DFT results

VCu8 (I4/mmm) by SevenNet-0 (machine-learned potential) (remark: not the ground state) → conventional cell volume 215.8 Å³, number of formula units Z 2
GaAl2P2Sb (P3m1) by DFT-LDA → conventional cell volume (6 atoms) 136.0 Å³